Formula & Space group & Functional & Remark & Result \\
\hline
SrSiN$_2$ & No. 122 & r2SCAN+rVV10 & - & unit cell volume (Z = 4) 208.3 Å³ \\
rutile-type ZrO2 & P42/mnm & DFT-PBEsol & - & unit cell volume 76.26 Å³; number of atoms in the cell 6; volume per atom 12.71 Å³ \\
Pt$_3$Au intermetallic & No. 123 & PET-OMat-S (machine-learned potential) & - & unit cell volume 64.58 Å³; number of formula units Z 1 \\
TaWO$_5$ (tantalum tungsten oxide) & No. 14 & r2SCAN+U & - & unit cell volume (28 atoms) 331.8 Å³; volume per atom 11.85 Å³ \\
PtPd2In & P4/mmm & DFT-PBEsol & - & unit cell volume (4 atoms) 62.93 Å³ \\
RbMnPO4 & P21 & PBE+U & - & unit cell volume (Z = 4) 471.0 Å³; volume per atom 16.82 Å³ \\
Sc4Ru7SiAs5 & P4/nmm & DFT-r2SCAN & - & unit cell volume 527.7 Å³; number of formula units Z 2 \\
ScInAl$_2$N$_4$ (scandium indium aluminum nitride) & No. 82 & DFT-r2SCAN & - & unit cell volume 200.2 Å³; number of formula units Z 2 \\
NiF$_3$ (nickel fluoride) & No. 149 & r2SCAN+U & - & unit cell volume (Z = 2) 82.72 Å³ \\
Ti$_3$IrO (titanium iridium oxide) & No. 63 & DFT-r2SCAN & - & unit cell volume (20 atoms) 268.5 Å³ \\
Au7Ga2 & P-62m & DFT-r2SCAN & - & unit cell volume (27 atoms) 463.3 Å³ \\
ZrGeSi2O8 & Cmm2 & DFT-PBE & - & unit cell volume (24 atoms) 234.7 Å³ \\
Fe$_2$Co$_5$PtNi$_4$ intermetallic & No. 2 & MACE-MPA-0 (machine-learned potential) & - & unit cell volume (12 atoms) 139.1 Å³ \\
CaMn$_3$Si$_2$O$_8$ & No. 31 & r2SCAN+U & - & unit cell volume (Z = 2) 342.4 Å³ \\
AgRuF$_7$ (silver ruthenium fluoride) & No. 14 & r2SCAN+rVV10 & - & unit cell volume 488.5 Å³; number of formula units Z 4; volume per atom 13.57 Å³ \\
Cs$_2$La$_2$TeSe$_3$ & No. 156 & DFT-PBEsol & - & unit cell volume 291.1 Å³; number of formula units Z 1 \\
Au$_2$CdSiSe$_3$Te & No. 8 & DFT-HSE06 & - & unit cell volume 425.7 Å³; number of formula units Z 2 \\
SnGe2SiTe8 & P-4 & PET-MAD-S 1.6 (machine-learned potential) & - & unit cell volume 431.0 Å³; number of formula units Z 1 \\
spinel CaCr$_2$O$_4$ & - & r2SCAN+U & - & unit cell volume (56 atoms) 656.9 Å³ \\
BeB$_2$O$_4$ & No. 7 & DFT-HSE06 & - & unit cell volume 395.4 Å³; number of atoms in the cell 56 \\
Ga$_4$N$_3$As & No. 156 & DFT-PBE & - & unit cell volume 114.4 Å³; number of atoms in the cell 8 \\
Al$_2$TeO$_6$ & No. 58 & DFT-r2SCAN & - & unit cell volume 182.5 Å³; number of formula units Z 2 \\
CsMnFeCl$_6$ (cesium manganese iron chloride) & No. 149 & DFT-r2SCAN & not the ground state & unit cell volume 280.1 Å³; number of atoms in the cell 9 \\
BaCaTe$_2$ (barium calcium telluride) & No. 123 & DFT-r2SCAN & - & unit cell volume 155.6 Å³; number of formula units Z 1 \\